* Pd<sub>5</sub>Zr (Cmmm): MACE-MPA-0 (machine-learned potential) G<sub>H</sub> 64.11 GPa, E<sub>Hill</sub> 169.5 GPa, Hill-averaged Poisson ratio 0.322, longitudinal acoustic velocity (polycrystalline average) 4.792 km/s, isotropic aggregate V<sub>S</sub> 2.457 km/s, Θ<sub>D</sub> (elastic) 323.5 K
* KNa2AsO4 (I-42m): PET-OMAD-S (machine-learned potential) G<sub>H</sub> 16.33 GPa, E<sub>Hill</sub> 43.28 GPa, c<sub>11</sub> 96.46 GPa, c<sub>12</sub> 21.23 GPa, c<sub>13</sub> 32.56 GPa, c<sub>33</sub> 39.05 GPa
* SSc<sub>5</sub>Ta<sub>4</sub> (I4/mmm): DFT (PBEsol) G<sub>H</sub> 48.20 GPa, E<sub>Hill</sub> 123.2 GPa, c<sub>11</sub> 158.0 GPa, c<sub>12</sub> 75.47 GPa, c<sub>13</sub> 65.33 GPa, c<sub>33</sub> 117.4 GPa
* KLiPRb (P2<sub>1</sub>/m): SevenNet-l3i5 (machine-learned potential) G<sub>H</sub> 7.78 GPa, E<sub>Hill</sub> 20.32 GPa, Hill-averaged Poisson ratio 0.307, longitudinal acoustic velocity (polycrystalline average) 3.591 km/s, isotropic aggregate V<sub>S</sub> 1.897 km/s, Θ<sub>D</sub> (elastic) 200.5 K
* LaSb (P4/mmm): N12 G<sub>H</sub> 24.14 GPa, E<sub>Hill</sub> 63.87 GPa, c<sub>11</sub> 116.3 GPa, c<sub>12</sub> 42.34 GPa, c<sub>13</sub> 32.59 GPa, c<sub>33</sub> 96.86 GPa
* Ga<sub>4</sub>Ir<sub>5</sub>Ru (P4/mmm): SevenNet-l3i5 (machine-learned potential) G<sub>H</sub> 50.64 GPa, E<sub>Hill</sub> 142.4 GPa, c<sub>11</sub> 341.3 GPa, c<sub>12</sub> 205.2 GPa, c<sub>13</sub> 224.9 GPa, c<sub>33</sub> 296.5 GPa
* Co<sub>3</sub>FeNi<sub>3</sub> (R3m): EAM (force field) G<sub>H</sub> 65.51 GPa, E<sub>Hill</sub> 174.1 GPa, c<sub>11</sub> 292.1 GPa, c<sub>12</sub> 123.0 GPa, c<sub>13</sub> 94.52 GPa, c<sub>33</sub> 313.8 GPa
* Li2HgSiS2Se2 (Fmm2): DFT (r2SCAN) G<sub>H</sub> 18.16 GPa, E<sub>Hill</sub> 47.38 GPa, Hill-averaged Poisson ratio 0.305, longitudinal acoustic velocity (polycrystalline average) 3.865 km/s, isotropic aggregate V<sub>S</sub> 2.049 km/s
* Ba2MgSeO6 (Fm-3m): PET-OMat-S (machine-learned potential) G<sub>H</sub> 69.42 GPa, E<sub>Hill</sub> 174.8 GPa, c<sub>11</sub> 176.8 GPa, c<sub>12</sub> 93.24 GPa, c<sub>44</sub> 97.59 GPa, Hill-averaged Poisson ratio 0.259
* As<sub>2</sub>Au<sub>4</sub>Sr (R-3m): MACE-MPA-0 (machine-learned potential) G<sub>H</sub> 9.83 GPa, E<sub>Hill</sub> 27.77 GPa, c<sub>11</sub> 80.70 GPa, c<sub>12</sub> 60.50 GPa, c<sub>13</sub> 31.56 GPa, c<sub>33</sub> 75.92 GPa
* HgMn<sub>3</sub>S<sub>4</sub> (Pmm2): PET-OMat-S (machine-learned potential) (remark: not the ground state) G<sub>H</sub> 16.82 GPa, E<sub>Hill</sub> 45.87 GPa, Hill-averaged Poisson ratio 0.363, longitudinal acoustic velocity (polycrystalline average) 4.231 km/s, isotropic aggregate V<sub>S</sub> 1.960 km/s, Θ<sub>D</sub> (elastic) 229.8 K
* In3Ga2As2Bi3 (R3m): DFT (PBEsol) G<sub>H</sub> 18.54 GPa, E<sub>Hill</sub> 48.84 GPa, c<sub>11</sub> 71.50 GPa, c<sub>12</sub> 34.27 GPa, c<sub>13</sub> 27.48 GPa, c<sub>33</sub> 78.87 GPa
* BaLu<sub>2</sub>O<sub>2</sub> (I4/mmm): SevenNet-0 (machine-learned potential) G<sub>H</sub> 15.38 GPa, E<sub>Hill</sub> 41.58 GPa, c<sub>11</sub> 70.28 GPa, c<sub>12</sub> 52.61 GPa, c<sub>13</sub> 32.66 GPa, c<sub>33</sub> 55.84 GPa
* In<sub>3</sub>Ru<sub>6</sub>Ta<sub>2</sub>Zr (Cmmm): MACE-MPA-0 (machine-learned potential) G<sub>H</sub> 90.40 GPa, E<sub>Hill</sub> 233.7 GPa, highest Gamma-point phonon wavenumber of the calculated cell 223.8 1/cm, enthalpy of mixing ΔH<sub>mix</sub> from the P4/mmm end members TaRu<sub>2</sub>In and ZrRu<sub>2</sub>In -12.49 meV atom⁻¹, Hill-averaged Poisson ratio 0.293, longitudinal acoustic velocity (polycrystalline average) 5.144 km/s
* AgNa<sub>2</sub>O<sub>2</sub>Tl (I4/mmm): MACE-MPA-0 (machine-learned potential) G<sub>H</sub> 17.78 GPa, E<sub>Hill</sub> 46.12 GPa, c<sub>11</sub> 64.66 GPa, c<sub>12</sub> 14.68 GPa, c<sub>13</sub> 27.51 GPa, c<sub>33</sub> 76.78 GPa
* AuNi<sub>2</sub>Ta (Fmmm): EAM (force field) G<sub>H</sub> 27.11 GPa, E<sub>Hill</sub> 76.91 GPa, c<sub>11</sub> 162.6 GPa, c<sub>12</sub> 154.8 GPa, c<sub>13</sub> 168.9 GPa, c<sub>33</sub> 188.2 GPa
* Al<sub>3</sub>N<sub>4</sub>Sc (R3m): PET-OMat-S (machine-learned potential) G<sub>H</sub> 86.84 GPa, E<sub>Hill</sub> 222.6 GPa, c<sub>11</sub> 321.8 GPa, c<sub>12</sub> 102.4 GPa, c<sub>13</sub> 75.52 GPa, c<sub>33</sub> 382.8 GPa
* C<sub>4</sub>NbTa<sub>2</sub>V (Pmmm): PET-OMAD-S (machine-learned potential) G<sub>H</sub> 159.5 GPa, E<sub>Hill</sub> 405.2 GPa, Hill-averaged Poisson ratio 0.270, longitudinal acoustic velocity (polycrystalline average) 6.797 km/s, isotropic aggregate V<sub>S</sub> 3.814 km/s, Θ<sub>D</sub> (elastic) 577.4 K
* La2Y3ScSe9 (P3m1): SevenNet-0+D3(BJ) (machine-learned potential) G<sub>H</sub> 14.18 GPa, E<sub>Hill</sub> 39.02 GPa, c<sub>11</sub> 84.51 GPa, c<sub>12</sub> 62.09 GPa, c<sub>13</sub> 52.54 GPa, c<sub>33</sub> 46.55 GPa
* NaMg2AlS4 (I-42m): vdW-DF2 G<sub>H</sub> 19.09 GPa, E<sub>Hill</sub> 50.65 GPa, c<sub>11</sub> 72.99 GPa, c<sub>12</sub> 38.29 GPa, c<sub>13</sub> 42.61 GPa, c<sub>33</sub> 52.01 GPa
* Li<sub>2</sub>Nb<sub>2</sub>SeTe<sub>3</sub> (P3m1), at 4 gigapascals: CHGNet 0.3.0 (machine-learned potential) G<sub>H</sub> 24.44 GPa, E<sub>Hill</sub> 64.45 GPa, c<sub>11</sub> 90.69 GPa, c<sub>12</sub> 54.21 GPa, c<sub>13</sub> 43.32 GPa, c<sub>33</sub> 75.72 GPa
* HgSTe<sub>3</sub>Zn<sub>3</sub> (R3m): Stillinger-Weber (force field) G<sub>H</sub> 21.99 GPa, E<sub>Hill</sub> 59.14 GPa, c<sub>11</sub> 95.93 GPa, c<sub>12</sub> 51.14 GPa, c<sub>13</sub> 45.02 GPa, c<sub>33</sub> 97.53 GPa
* Ni<sub>5</sub>Ta (P-62m): SevenNet-l3i5 (machine-learned potential) G<sub>H</sub> 55.74 GPa, E<sub>Hill</sub> 152.9 GPa, c<sub>11</sub> 283.4 GPa, c<sub>12</sub> 183.7 GPa, c<sub>13</sub> 139.1 GPa, c<sub>33</sub> 293.9 GPa
* In<sub>2</sub>SeTe (P-6m2): PET-OMat-S+D3(BJ) (machine-learned potential) G<sub>H</sub> 12.02 GPa, E<sub>Hill</sub> 31.24 GPa, c<sub>11</sub> 54.11 GPa, c<sub>12</sub> 19.53 GPa, c<sub>13</sub> 13.86 GPa, c<sub>33</sub> 36.55 GPa